Task: estimate the GGA-PBEsol result for tetragonal TaNbWZn (I4/mmm).
Answer: unit cell volume 257.7 Å³ and number of atoms in the cell 16

Task: estimate the GGA-PBEsol result for orthorhombic MgTiPd2 (Immm).
Answer: unit cell volume (8 atoms) 123.0 Å³

Task: estimate the GGA-PBEsol result for monoclinic PdCu3Au (Cm).
Answer: volume of the conventional unit cell (Z = 2) 133.7 Å³ and volume per atom 13.37 Å³

Task: estimate the r²SCAN result for cubic Sr(NO3)2 (Pa-3).
Answer: unit cell volume 468.7 Å³ and number of atoms in the cell 36

Q: What does rVV10 give for rhombohedral MnFeP2Te6 (R3) (remark: doubtful)?
A: The unit cell volume (hexagonal axes, Z = 3) is 779.5 Å³.

Q: What does PBEsol+D3 give for 4H-GaSe?
A: The unit cell volume is 379.8 Å³ and the number of formula units Z is 8.

Task: estimate the MACE-MPA-0 (machine-learned potential) result for Na2AlVO4 (P2/m) (remark: not the ground state).
Answer: conventional cell volume 84.42 Å³ and number of formula units Z 1

Q: What does HSE06+D3 give for monoclinic Zr2IClBr4 (Cm)?
A: The unit cell volume is 547.5 Å³, the number of atoms in the cell is 16 and the volume per atom is 34.22 Å³.

Q: What does r2SCAN+U give for ZnMnO2 (Pca21)?
A: The cell volume is 201.1 Å³, the number of formula units Z is 4 and the volume per atom is 12.57 Å³.

Q: What does r2SCAN+D3(BJ) give for triclinic C12H12Br2Cl2AgN2 (P-1)?
A: The conventional cell volume is 380.1 Å³, the number of formula units Z is 1 and the volume per atom is 12.26 Å³.

Q: What does GGA-PBEsol give for monoclinic Zr2CuZn2Al (C2/m)?
A: The cell volume (Z = 2) is 191.8 Å³.

Q: What does GGA-PBEsol give for hexagonal HfTiO2 (P-6)?
A: The volume of the unit cell is 134.9 Å³, the number of formula units Z is 3 and the volume per atom is 11.24 Å³.

Q: What does r²SCAN give for tetragonal UCuSb2 (P4/nmm)?
A: The volume of the unit cell (8 atoms) is 184.5 Å³.

Task: estimate the r²SCAN result for tetragonal ScWO4 (I41/a).
Answer: unit cell volume 265.2 Å³ and number of atoms in the cell 24

Task: estimate the DFT-LDA result for ScGaAlInO6 (R3).
Answer: conventional cell volume (hexagonal axes, 30 atoms) 302.9 Å³

Task: estimate the r2SCAN+D3(BJ) result for rhombohedral HfZr2S6 (R-3).
Answer: unit cell volume (hexagonal axes, Z = 3) 610.4 Å³

Task: estimate the GGA-PBE result for chalcopyrite ZnGeAs2 (I-42d).
Answer: volume of the unit cell (16 atoms) 375.8 Å³ and volume per atom 23.48 Å³

Task: estimate the MS2 result for Au7Rh (Fm-3m).
Answer: conventional cell volume 526.4 Å³ and number of atoms in the cell 32

Q: What does r2SCAN+rVV10 give for tetragonal NaGaTe2 (I4/mcm)?
A: The cell volume V is 454.7 Å³ and the number of formula units Z is 4.

Task: estimate the r2SCAN+rVV10 result for orthorhombic CsAgZnTe2 (Cmme).
Answer: cell volume V 626.6 Å³, number of formula units Z 4 and volume per atom 31.33 Å³

Task: estimate the PBE+D3(BJ) result for rhombohedral NbSSe (R3m).
Answer: unit-cell volume (hexagonal axes, 9 atoms) 177.1 Å³

Task: estimate the GGA-PBEsol result for CaNiC2 (Amm2).
Answer: cell volume V 97.41 Å³ and number of formula units Z 2

Task: estimate the r²SCAN result for Cu2SiO4 (I41/amd).
Answer: cell volume 294.6 Å³ and number of atoms in the cell 28

Q: What does GGA-PBEsol give for cubic SnSrTi2O6 (Fm-3m)?
A: The cell volume (Z = 4) is 474.2 Å³.